Within r2SCAN+rVV10, TlAsS3 (space group Immm) is found to have a total moment μ_tot of 0.00 μB per formula unit.
Within r2SCAN+rVV10, NpOBr (space group P4/nmm) is found to have a magnetic moment per formula unit of 0.00 μB.
Within r2SCAN meta-GGA, FeNiB2 (space group Pmn2_1, no. 31) is found to have a total magnetic moment of 0.00 μB/formula unit.
ScMoMn (space group Imma, no. 74) was studied in r2SCAN meta-GGA, where its magnetic moment per formula unit equals 0.00 μB.
Within r2SCAN+rVV10, La2H5 (space group P63/mmc) is found to have a total magnetic moment of 0.00 μB per formula unit.
Sr3V2Re2O12 (space group P4/mmm) was studied in r2SCAN+U, where its net moment per formula unit equals 0.00 μB.
Within r2SCAN meta-GGA, ZnSi4P4Br2 (space group R-3m) is found to have a magnetic moment per formula unit of 0.00 μB.
CeCo3B2 (space group P6/mmm, no. 191) was studied in r2SCAN meta-GGA, where its net moment per formula unit equals 0.01 μB.
Ni2TiSi (space group P6_3/mmc, no. 194) was studied in r2SCAN meta-GGA, where its magnetic moment equals 0.00 μB/formula unit.
Cr2RhB2 (space group Immm) was studied in r2SCAN meta-GGA, where its net moment per formula unit equals 0.00 μB.
PbRe2O6 (space group P-31m, no. 162) was studied in HSE12s (remark: another spin order may be lower), where its total magnetic moment equals 4.00 μB/formula unit.
Within DFT (PBEsol), Co3Ni3Pd2 (space group Pmmm) (remark: another spin order may be lower) is found to have a net magnetic moment of 8.15 μB per formula unit.
Within r2SCAN meta-GGA, FeRuSi2 (space group Pmma, no. 51) is found to have a total spin moment of 0.00 μB per formula unit.
Zr2OCl (space group P-3m1, no. 164) was studied in r2SCAN+rVV10, where its total magnetic moment equals 0.33 μB/formula unit.
full-Heusler ScPd2Pb was studied in DFT (PBE), where its magnetic moment equals 0.00 μB/formula unit.
Na4NiOF4 (space group R-3m, no. 166) was studied in r2SCAN+U, where its total spin moment equals 0.00 μB per formula unit.